Calculated properties

Pd-Au compound Pd5Au in C2/m, #12
functional: PET-OMat-S (machine-learned potential)
volume: 15.7 Å³ per atom

Li2In2GeS6 in Cc, #9, hole transport
functional: r²SCAN with spin–orbit coupling
Seebeck coefficient at 300 K (doping 1e+18 per cm³): 571 μV/K
Seebeck coefficient at 300 K (doping 1e+19 per cm³): 376 μV/K
Seebeck coefficient at 300 K (doping 1e+20 per cm³): 203 μV/K
Seebeck coefficient at 300 K (doping 1e+21 per cm³): 77 μV/K

Ag2UO2F4 in C2/m
functional: r²SCAN with spin–orbit coupling
r2SCAN gap with the coupling: 1.54 eV

SnWO4 in Pnna
functional: DFT (r2SCAN)
remark: has imaginary modes
most imaginary phonon frequency: -10 cm-1
highest phonon frequency: 974 cm-1

LaTaN3 in C2/m
functional: r²SCAN with spin–orbit coupling
valence spin splitting: 0.00 meV
valence spin splitting coefficient α: 0.00 eV Å
conduction spin splitting: 0.00 meV
conduction spin splitting coefficient α: 0.00 eV Å

Al3N2As in P3m1, on the lattice of Ga3N2As
functional: HSEsol
theoretical band gap: 0.00 eV

AuAlSe2 in I-42d
functional: MACE-MPA-0 (machine-learned potential)
remark: without LO-TO splitting
top optical phonon: 322 cm⁻¹

C13H14O3S in P-1, #2
functional: r²SCAN+rVV10 shifted to the HSE06 gap
refractive index at 589 nm (at 47° from a): 1.60
refractive index at 589 nm (at 44° from c): 1.82
refractive index at 589 nm (at 43° from a): 1.95

Cd2HfAlPd4 in P4/nmm, 2 + 2 superlattice
functional: MS-B86bl
remark: doubtful: it includes the strain energy of another functional's geometry
energy of formation: -0.62 eV per atom

magnesium platinum rhodium oxide MgPt2RhO6 in Cmmm, #65
functional: DFT (r2SCAN)
mean spins with what they induce (Rh): 0.38 μB

Ba-Sr-Ca compound BaSr3Ca8 in Cm, #8
functional: DFT (r2SCAN)
mean Bader charge (Ba): 0.51 e
mean Bader charge (Sr): 0.71 e
mean Bader charge (Ca): -0.28 e

ScAm2TaO6 in P21/c
functional: r²SCAN shifted to the HSE06 gap
refractive index at long wavelengths: 2.81
electronic permittivity: 7.90
refractive index at 589 nm: 3.22
birefringence at long wavelengths: 0.094
birefringence at 589 nm: 0.103
onset of direct absorption at 1 per μm: 1.34 eV

Y3RhPt2Al2Sn in Amm2, #38
functional: DFT (r2SCAN)
permittivity at 633 nm (ε1): 3.6
permittivity at 633 nm (ε2): 17

a-Si0.4286N0.5714, Pt_Si defect, mean across sites
functional: DFT (r2SCAN)
remark: the same calculation in HSE06 failed its lab check in oxides; a learned potential made the glass
transition level above valence band (+1/0): 0.04 eV
transition level above valence band (0/-1): 0.76 eV
transition level above valence band (-1/-2): 1.16 eV
transition level above valence band (-2/-3): 2.39 eV
transition level above valence band (+1/-1): 0.40 eV

K2NaVOF5 in I4mm, #107
functional: r²SCAN+U
mean Bader charge (K): 0.90 e
mean Bader charge (Na): 0.90 e
mean Bader charge (V): 2.28 e
mean Bader charge (O): -1.00 e
mean Bader charge (F): -0.79 e

EuCl3·6H2O in P2/c, #13
functional: hybrid DFT (HSE06)
theoretical least direct gap: 3.07 eV

lanthanum indium sulfide La5InS8 in I-4, #82
functional: DFT (r2SCAN)
hole mass (in the ab plane): 0.75 m_e
hole mass (along c): 1.5 m_e

Y-Ir-Ga compound YIr2Ga5 in Immm, #71
functional: DFT (r2SCAN)
electrons per atom (filled shells, Y 4d): 1.9
band centre from the Fermi level (filled shells, Y 4d): -2.76 eV
electrons per atom (filled shells, Ir 5d): 8.1
band centre from the Fermi level (filled shells, Ir 5d): -3.07 eV
electrons per atom (filled shells, Ga 4s): 1.0
band centre from the Fermi level (filled shells, Ga 4s): -7.00 eV

Mg-Y-Pd-Au compound MgYPdAu in F-43m, #216, (110) surface, 9.6 Å slab
functional: rMS-RPBEl
work function: 3.15 eV

hexagonal antiperovskite Ba3SbN in P63/mmc
functional: r²SCAN+rVV10 and r²SCAN
electron Frohlich coupling: 1.21
electron polaron binding: 33 meV
electron polaron mass: 0.46 m_e
hole Frohlich coupling: 1.02
hole polaron binding: 27 meV
hole polaron mass: 0.33 m_e

Y-Co-Al compound YCoAl5 in P4/mmm, #123
functional: DFT (r2SCAN)
theoretical band gap: 0.00 eV

Li-Pd-Sn compound Li3Pd2Sn in Fddd, #70
functional: DFT (r2SCAN)
energy of formation: -0.53 eV per atom

strontium iridium oxide Sr2Ir3O9 in I23, #197
functional: hybrid DFT (HSE06)
theoretical gap of one spin: 1.65 eV

Rb2CaI2Br2 in I4/mmm, #139
functional: r²SCAN+rVV10
hole mass (in the ab plane): 3.4 m_e
hole mass (along c): 1.6 m_e